First-principles data

Rb4CrSe4 [#137] by r2SCAN+rVV10 → electron density of states mass 5.1 m_e, effective density of conduction states at 300 K 2.9e+20 per cm³, distance to the next conduction band of its spin 0.00 eV, distance to the conduction bottom of the other spin 1.00 eV, hole mass 3.1 m_e, hole density of states mass 1.8 m_e
Ba2La2MnW2O12 [#166] by r2SCAN+U → electron density of states mass 5.3 m_e, effective density of conduction states at 300 K 3e+20 per cm³, distance to the next conduction band of its spin 0.05 eV, hole mass 3.6 m_e, hole density of states mass 7.0 m_e, effective density of valence states at 300 K 4.7e+20 per cm³
Rb2VI4Br2 [C2/m] by r2SCAN+U+rVV10 → electron density of states mass 6.0 m_e, effective density of conduction states at 300 K 3.7e+20 per cm³, distance to the next conduction band of its spin 0.00 eV, distance to the conduction bottom of the other spin 1.13 eV, hole mass 1.1 m_e, hole density of states mass 1.8 m_e
LuNiF6 [#12] by r2SCAN+U → electron density of states mass 1.2 m_e, effective density of conduction states at 300 K 3.2e+19 per cm³, distance to the conduction bottom of the other spin 1.61 eV, hole mass 1.4 m_e, hole density of states mass 3.1 m_e, effective density of valence states at 300 K 1.4e+20 per cm³
Cs2Th2S5 [#64] by r2SCAN+rVV10 → electron density of states mass 1.0 m_e, effective density of conduction states at 300 K 2.5e+19 per cm³, distance to the next conduction band 1.14 eV, hole mass 1.2 m_e, hole density of states mass 3.1 m_e, effective density of valence states at 300 K 1.4e+20 per cm³
Cs2RbInF6 [#225] by DFT-r2SCAN → electron density of states mass 0.51 m_e, effective density of conduction states at 300 K 9.1e+18 per cm³, distance to the next conduction band 2.08 eV, hole mass 2.6 m_e, hole density of states mass 16 m_e, effective density of valence states at 300 K 1.7e+21 per cm³
TlCaZrF7 [#63] by DFT-r2SCAN → electron density of states mass 2.0 m_e, effective density of conduction states at 300 K 7.3e+19 per cm³, distance to the next conduction band 0.24 eV, hole mass 6.7 m_e, hole density of states mass 7.9 m_e, effective density of valence states at 300 K 5.5e+20 per cm³
Nd3IrO7 [P21/c] by DFT-r2SCAN → electron density of states mass 9.8 m_e, effective density of conduction states at 300 K 7.7e+20 per cm³, distance to the next conduction band of its spin 0.00 eV, distance to the conduction bottom of the other spin 0.02 eV, hole mass 5.4 m_e, hole density of states mass 7.6 m_e
SbO2H5Cl6 [C2/c] by r2SCAN+rVV10 → electron density of states mass 0.92 m_e, effective density of conduction states at 300 K 2.2e+19 per cm³, distance to the next conduction band 0.13 eV, hole mass 4.7 m_e, hole density of states mass 5.3 m_e, effective density of valence states at 300 K 3.1e+20 per cm³
Li5CrO4 [#10] by r2SCAN+U → electron density of states mass 18 m_e, effective density of conduction states at 300 K 1.9e+21 per cm³, distance to the next conduction band of its spin 0.07 eV, hole mass 8.0 m_e, hole density of states mass 14 m_e, effective density of valence states at 300 K 1.4e+21 per cm³
TlDyP2Se6 [#4] by r2SCAN+rVV10 → electron density of states mass 1.5 m_e, effective density of conduction states at 300 K 4.6e+19 per cm³, distance to the next conduction band 0.33 eV, hole mass 1.1 m_e, hole density of states mass 1.2 m_e, effective density of valence states at 300 K 3.2e+19 per cm³
K2CdHBr5 [#36] by r2SCAN+rVV10 → electron density of states mass 0.40 m_e, effective density of conduction states at 300 K 6.4e+18 per cm³, distance to the next conduction band 0.50 eV, hole mass 3.0 m_e, hole density of states mass 4.4 m_e, effective density of valence states at 300 K 2.3e+20 per cm³
Li3NiFe3O8 [#166] by r2SCAN+U → electron density of states mass 2.6 m_e, effective density of conduction states at 300 K 1e+20 per cm³, distance to the next conduction band of its spin 0.32 eV, hole mass 3.0 m_e, hole density of states mass 6.4 m_e, effective density of valence states at 300 K 4.1e+20 per cm³
RbAgBiF5 [#15] by DFT-r2SCAN → electron density of states mass 1.5 m_e, effective density of conduction states at 300 K 4.8e+19 per cm³, distance to the next conduction band 0.45 eV, hole mass 2.7 m_e, hole density of states mass 2.5 m_e, effective density of valence states at 300 K 1e+20 per cm³
La3SiO2N3 [#42] by DFT-r2SCAN → electron density of states mass 2.0 m_e, effective density of conduction states at 300 K 7.1e+19 per cm³, distance to the next conduction band 0.60 eV, hole mass 1.0 m_e, hole density of states mass 1.2 m_e, effective density of valence states at 300 K 3.3e+19 per cm³
ordered Mg0.5Cd0.5Se [#156] by r2SCAN+rVV10 → electron density of states mass 0.14 m_e, effective density of conduction states at 300 K 1.3e+18 per cm³, distance to the next conduction band 2.89 eV, hole mass 1.7 m_e, hole density of states mass 3.6 m_e, effective density of valence states at 300 K 1.7e+20 per cm³